Computed values

ZrTi2Co in No. 123 by r²SCAN => imaginary part of the dielectric constant due to interband transitions at 0.5 eV 80, imaginary part of the dielectric constant due to interband transitions at 0.75 eV 56, imaginary part of the dielectric constant due to interband transitions at 1 eV 37, imaginary part of the dielectric constant due to interband transitions at 1.25 eV 33, imaginary part of the dielectric constant due to interband transitions at 1.5 eV 29, imaginary part of the dielectric constant due to interband transitions at 2 eV 23
Zn2In2Sn in No. 127 by r²SCAN => imaginary part of the dielectric constant due to interband transitions at 0.5 eV 193, imaginary part of the dielectric constant due to interband transitions at 0.75 eV 138, imaginary part of the dielectric constant due to interband transitions at 1 eV 76, imaginary part of the dielectric constant due to interband transitions at 1.25 eV 49, imaginary part of the dielectric constant due to interband transitions at 1.5 eV 32, imaginary part of the dielectric constant due to interband transitions at 2 eV 17
La6GeSe2S3 in No. 12 by r²SCAN+rVV10 => imaginary part of the dielectric constant due to interband transitions at 0.5 eV 48, imaginary part of the dielectric constant due to interband transitions at 0.75 eV 12, imaginary part of the dielectric constant due to interband transitions at 1 eV 5.5, imaginary part of the dielectric constant due to interband transitions at 1.25 eV 4.0, imaginary part of the dielectric constant due to interband transitions at 1.5 eV 4.3, imaginary part of the dielectric constant due to interband transitions at 2 eV 5.4
RuIrCu in No. 129 by r²SCAN => imaginary part of the dielectric constant due to interband transitions at 3 eV 19, imaginary part of the dielectric constant due to interband transitions at 5 eV 5.9
BaIr2SnSb in P21/m by r²SCAN => imaginary part of the dielectric constant due to interband transitions at 3 eV 7.8, imaginary part of the dielectric constant due to interband transitions at 5 eV 6.9
Ba2Zn4InSi3 in No. 115 by r²SCAN => imaginary part of the dielectric constant due to interband transitions at 3 eV 20, imaginary part of the dielectric constant due to interband transitions at 5 eV 6.4
NbNi2Zn2 in No. 65 by r²SCAN => imaginary part of the dielectric constant due to interband transitions at 0.5 eV 53, imaginary part of the dielectric constant due to interband transitions at 0.75 eV 57, imaginary part of the dielectric constant due to interband transitions at 1 eV 52, imaginary part of the dielectric constant due to interband transitions at 1.25 eV 41, imaginary part of the dielectric constant due to interband transitions at 1.5 eV 32, imaginary part of the dielectric constant due to interband transitions at 2 eV 20
LaSc2Pd9 in P4/mmm by r²SCAN => imaginary part of the dielectric constant due to interband transitions at 0.5 eV 25, imaginary part of the dielectric constant due to interband transitions at 0.75 eV 6.3, imaginary part of the dielectric constant due to interband transitions at 1 eV 4.3, imaginary part of the dielectric constant due to interband transitions at 1.25 eV 8.9, imaginary part of the dielectric constant due to interband transitions at 1.5 eV 13, imaginary part of the dielectric constant due to interband transitions at 2 eV 22
Pd2Ag3Au in No. 164 by r²SCAN => imaginary part of the dielectric constant due to interband transitions at 3 eV 7.8, imaginary part of the dielectric constant due to interband transitions at 5 eV 4.3
RbPb2F7 in No. 65 by r²SCAN => imaginary part of the dielectric constant due to interband transitions at 0.5 eV 3.0, imaginary part of the dielectric constant due to interband transitions at 0.75 eV 5.4, imaginary part of the dielectric constant due to interband transitions at 1 eV 1.7, imaginary part of the dielectric constant due to interband transitions at 1.25 eV 0.85, imaginary part of the dielectric constant due to interband transitions at 1.5 eV 0.53, imaginary part of the dielectric constant due to interband transitions at 2 eV 0.12
Pd2PtAu8 in C2/m by r²SCAN => imaginary part of the dielectric constant due to interband transitions at 3 eV 10, imaginary part of the dielectric constant due to interband transitions at 5 eV 5.0
Ti2Mn2Fe2GeSi in No. 115 by r²SCAN => imaginary part of the dielectric constant due to interband transitions at 3 eV 17, imaginary part of the dielectric constant due to interband transitions at 5 eV 10
Ni3Cu3In2 in Pmmm by r²SCAN => imaginary part of the dielectric constant due to interband transitions at 3 eV 11, imaginary part of the dielectric constant due to interband transitions at 5 eV 8.8
MgPd4Sn5 in No. 12 by r²SCAN => imaginary part of the dielectric constant due to interband transitions at 3 eV 10, imaginary part of the dielectric constant due to interband transitions at 5 eV 8.1
MnAuSb in No. 216 by r²SCAN => imaginary part of the dielectric constant due to interband transitions at 0.5 eV 9.1, imaginary part of the dielectric constant due to interband transitions at 0.75 eV 25, imaginary part of the dielectric constant due to interband transitions at 1 eV 26, imaginary part of the dielectric constant due to interband transitions at 1.25 eV 22, imaginary part of the dielectric constant due to interband transitions at 1.5 eV 21, imaginary part of the dielectric constant due to interband transitions at 2 eV 21
Ca2Mg3Al in No. 166 by r²SCAN => imaginary part of the dielectric constant due to interband transitions at 0.5 eV 86, imaginary part of the dielectric constant due to interband transitions at 0.75 eV 58, imaginary part of the dielectric constant due to interband transitions at 1 eV 36, imaginary part of the dielectric constant due to interband transitions at 1.25 eV 26, imaginary part of the dielectric constant due to interband transitions at 1.5 eV 15, imaginary part of the dielectric constant due to interband transitions at 2 eV 8.9
BaZn2SnBi in No. 129 by r²SCAN+rVV10 => imaginary part of the dielectric constant due to interband transitions at 0.5 eV 23, imaginary part of the dielectric constant due to interband transitions at 0.75 eV 20, imaginary part of the dielectric constant due to interband transitions at 1 eV 18, imaginary part of the dielectric constant due to interband transitions at 1.25 eV 12, imaginary part of the dielectric constant due to interband transitions at 1.5 eV 13, imaginary part of the dielectric constant due to interband transitions at 2 eV 27
Ni3Ir in Pmm2 by r²SCAN => imaginary part of the dielectric constant due to interband transitions at 3 eV 15, imaginary part of the dielectric constant due to interband transitions at 5 eV 5.2
La4P2TeSe in No. 10 by r²SCAN+rVV10 => imaginary part of the dielectric constant due to interband transitions at 3 eV 4.8, imaginary part of the dielectric constant due to interband transitions at 5 eV 8.5
SrPdPt2Ga2 in P-3m1 by r²SCAN => imaginary part of the dielectric constant due to interband transitions at 3 eV 9.0, imaginary part of the dielectric constant due to interband transitions at 5 eV 5.2
CaNiAs2 in No. 129 by r²SCAN => imaginary part of the dielectric constant due to interband transitions at 3 eV 4.7, imaginary part of the dielectric constant due to interband transitions at 5 eV 5.8
Zr8Sn in No. 139 by r²SCAN => imaginary part of the dielectric constant due to interband transitions at 3 eV 17, imaginary part of the dielectric constant due to interband transitions at 5 eV 7.5
LaNiCu2 in P-1 by r²SCAN => imaginary part of the dielectric constant due to interband transitions at 3 eV 13, imaginary part of the dielectric constant due to interband transitions at 5 eV 7.1
Sc2As in P-62m by r²SCAN => imaginary part of the dielectric constant due to interband transitions at 0.5 eV 41, imaginary part of the dielectric constant due to interband transitions at 0.75 eV 31, imaginary part of the dielectric constant due to interband transitions at 1 eV 18, imaginary part of the dielectric constant due to interband transitions at 1.25 eV 19, imaginary part of the dielectric constant due to interband transitions at 1.5 eV 22, imaginary part of the dielectric constant due to interband transitions at 2 eV 14